| Formula | Symmetry | Case | Method | Remark | Result |
|---|---|---|---|---|---|
| ThIr5 (10-10) [P6/mmm] on Ru (10-10) [P63/mmc] | - | - | r2SCAN+rVV10 | - | work of separation (WoS) 5.61 J/m^2; shortest distance across the interface 2.66 angstrom; contact potential difference (CPD) 0.758 eV |
| BiSc0.25Al0.75O3–LaAlO3 heterointerface (substrate: Sr0.5Pb0.5Ti0.75Ge0.25O3(001)) | - | - | a dielectric-dependent hybrid+SOC | this method failed a lab check: barrier for electrons | band offset CBM(LaAlO3) − CBM(BiAl0.75Sc0.25O3) 1.54 eV |
| LuCuO3 | Pbcm, orthorhombic | - | r2SCAN+U | - | total magnetic moment per atom 0.00 μ_B/atom |
| zincblende Si0.5Ge0.5 | - | complex of a C atom occupying a Si lattice site and H in an interstitial position, compositionally ordered alloy | DFT-HSE06 | C_Si–H_i(+1) can rearrange into a lower defect; C_Si–H_i can rearrange into a lower defect | μ_spin(q = +1) 0 Bohr magnetons |
| YRh3Ge2 | Imma, orthorhombic | - | DFT-r2SCAN | - | Y-4d N(E_F) per eV per Y atom 0.26; Rh-4d N(E_F) per eV per Rh atom 0.11; Ge-4s N(E_F) per eV per Ge atom 0.010; Ge-4p N(E_F) per eV per Ge atom 0.085 |
| LaRhP2 | R-3m, rhombohedral | - | DFT-HSE06 | - | calculated energy band gap 0.00 eV |
| FeWO4Cl | P4/nmm, tetragonal | nanosheet, 2L | DFT-HSE06 | not the ground state | valence band maximum below the vacuum level 9.17 eV |
| Rb2Ca2NpO6 | C2/m, monoclinic | - | r2SCAN+U | - | volume 18.3 Å3/atom |
| Np6PuO12 | R-3 | - | DFT-r2SCAN | - | net magnetization 1.04 T; spin polarization of the density of states at the Fermi level 100 % |
| ordered GeSe0.25S0.75 | P-1, triclinic | gap: HSE06, wavelength: 589, thickness: 500 | r2SCAN+rVV10 with independent particles and HSE06's gap, where absorption reaches 1 per μm | 0.44 eV above the gap | absorption onset (α = 1 μm⁻¹) 2.06 eV |
| GaSbO3 | Pcca | - | DFT-r2SCAN | - | splitting of the top two valence bands 0.09 eV |
| K2PbPaS4 | P2/m, monoclinic | - | r2SCAN+rVV10 | - | volume 27.6 Å3/atom |
| ZnAl2SeS3 | P1, triclinic | conduction-band electrons | HSE06+SOC | - | maximum PF/τ at room temperature with a Seebeck coefficient of at least 100 μV/K in magnitude 5.3 ×10¹⁰ W/(m K² s); maximum PF/τ at 600 K with a Seebeck coefficient of at least 100 μV/K in magnitude 27 ×10¹⁰ W/(m K² s) |
| CuSnTeO6 | C2/c, monoclinic | - | DFT-r2SCAN | - | pressure coefficient of the band gap dE_g/dP -44.8 meV/GPa; calculated slope of E_g versus the natural logarithm of volume 3.70 eV; calculated slope of the minimum direct gap vs. ln(V/V_0) 3.91 eV; logarithmic derivative of the magnetic moment with respect to volume -0.07; K 82.5 GPa |
| CsK2InBr4 | P2/m, monoclinic | - | r2SCAN+rVV10 | - | energy above the convex hull 53 meV atom⁻¹; crystal binding energy relative to isolated atoms 3.04 eV atom⁻¹; density ρ 3.53 g/cc |
| Y5As4Te | C2/m, monoclinic | - | r2SCAN+rVV10 | - | DOS-weighted average of E − E_F over occupied Te 5s states -12.50 eV; 5p-projected electron count per Te site in the occupied bands 4.5; DOS-weighted average of E − E_F over occupied Te 5p states -4.10 eV |
| CuPtGaO4 | Imma, orthorhombic | - | r2SCAN+SOC | The undoped crystal's own electrons and holes change the coefficient by 10 μV/K or more up to 10¹⁹ per cm³ at 600 K and up to 10²⁰ at 900 K, and the second set's often at heavier doping and lower temperature too. Those values, of which some even have their sign reversed, hang on the gap, and on giving electrons and holes the same relaxation time. r2SCAN usually makes a gap too narrow. HSE06 gives these bands a gap of 1.43 eV; The holes are so heavy that they may hop rather than move in bands, which the calculation assumes | S_undoped(300 K) -634 μV/K; S_undoped(600 K) -376 μV/K; S_undoped(900 K) -306 μV/K |
| BaZnGa | C2/m | - | DFT-r2SCAN | - | Ba-5d N(E_F) per eV per Ba atom 0.75; Zn-3d N(E_F) per eV per Zn atom 0.011; Ga-4s N(E_F) per eV per Ga atom 0.036; Ga-4p N(E_F) per eV per Ga atom 0.51 |
| C6H9IO4 | P212121, orthorhombic | - | r2SCAN+rVV10 | - | ⟨q_Bader⟩(C) 0.47 e; ⟨q_Bader⟩(H) 0.19 e; ⟨q_Bader⟩(O) -1.13 e; ⟨q_Bader⟩(I) 0.03 e |
| LaRh3 | P63/mmc, hexagonal | - | DFT-r2SCAN | - | plasma frequency ω_p 3.56 eV; root-mean-square Fermi velocity 3.20 ×10⁵ m/s; product of resistivity and mean free path 13.5 ×10⁻¹⁶ Ω m²; smallest principal plasma frequency 3.19 eV; maximum plasma frequency 3.73 eV; product of bulk resistivity and mean free path (ρ_0λ) along the optimal axis 12.4 ×10⁻¹⁶ Ω m² |
| amorphous Al0.55B0.26Si0.19O1.478N0.078 | - | - | r2SCAN+rVV10 | a learned potential made the glass | harmonic phonon specific heat at 100 K 0.253 J/(g K); harmonic phonon specific heat at 150 K 0.421 J/(g K); harmonic phonon specific heat at 200 K 0.568 J/(g K); harmonic phonon specific heat at 250 K 0.693 J/(g K); harmonic phonon specific heat at room temperature 0.796 J/(g K); harmonic phonon specific heat at 400 K 0.948 J/(g K) |
| C42H18F8O4 | P-1, triclinic | - | r2SCAN+rVV10 shifted to the HSE06 gap | - | calculated onset energy in excess of the band gap E_g 0.02 eV; lowest photon energy with direct absorption coefficient α_dir ≥ 10 μm⁻¹ 1.69 eV; linear absorption coefficient (direct transitions, 589 nm) 0.00 per μm; ideal PCE at 0.5 μm absorber thickness (direct transitions only) 20.0 % |
| WAlSe4 | Cmmm, orthorhombic | - | DFT-PBEsol | - | density of electronic states g(E) within roughly 0.4 eV on either side of the Fermi level 0.619 states/eV per atom; highest phonon frequency at q = 0 for the cell used in the calculation 351.8 1/cm |
| In3Al3NP5 | P3m1, trigonal | external pressure of 3 GPa | DFT-r2SCAN | - | lattice parameter a 3.871 angstrom; lattice constant c 19.07 angstrom; density ρ 3.987 g/cc; mean NN distance 2.316 angstrom; shortest P–X distance (X in the first shell) 2.326 angstrom; maximum first-shell P–neighbour separation r_max 2.537 angstrom |
| Rb2HfBr4I2 | C2/m, monoclinic | -1.2% uniaxial strain parallel to [010] | N12 | - | calculated energy band gap 2.75 eV |
| Ag4Au4Ge | I4/mmm | - | DFT-r2SCAN | - | reflectance (λ = 450 nm) 59 %; reflectance (λ = 550 nm) 73 %; reflectance (λ = 633 nm) 80 %; reflectance (λ = 650 nm) 81 % |
| Ti5Ta5Mo2 | C2/m, monoclinic | - | DFT-r2SCAN | - | shear modulus μ 56.5 GPa; tensile modulus 153 GPa; Poisson's ratio 0.35; density ρ 10.8 g/cc; K 168 GPa; universal elastic anisotropy (A_U) 0.20 |
| SrMnGaP | P4/nmm, tetragonal | - | r2SCAN+rVV10 | - | real part of the dielectric constant at a wavelength of 633 nm -3.2; imaginary part of the dielectric function at 633 nm 6.6 |
| LuSi contact to Si (100), with interfacial Te | - | - | r2SCAN with HSE06 band edges | this method failed its lab check | barrier height Φ_Bn 0.29 eV; barrier height Φ_Bp 0.83 eV |
| Nd2Ir7 | R-3m | - | DFT-r2SCAN | - | shortest Ir–Ir bond length 2.61 angstrom; nearest-neighbour Nd–Ir distance 3.07 angstrom |
| L10 PtMn | - | - | WC | - | total magnetic moment per atom 0.00 μ_B/atom |
| F | Cmce | - | DD-r2SCANH | - | calculated energy band gap 13.21 eV |